Computed values

According to DFT-HSE06, Ta2O5 in C2/m (at 12 GPa) (remark: doubtful: two programs disagree under PBEsol) has a reflectance at 589 nm of 12.77 % and an extinction coefficient at 193 nm of 0.929. At the DFT-PBEsol level, CaTiN2 in I41/amd shows a reflectance at 589 nm of 40.61 %, a refractive index at 589 nm of 3.953, an extinction coefficient at 589 nm of 1.446, a refractive index at 193 nm of 1.595 and an extinction coefficient at 193 nm of 1.483. At the DFT-r2SCAN level, Ag3Al4Ba2Li in P-4m2, tetragonal shows a reflectance at 589 nm of 65.39 %, a refractive index at 589 nm of 1.441, an extinction coefficient at 589 nm of 3.271, a refractive index at 193 nm of 0.888 and an extinction coefficient at 193 nm of 1.650.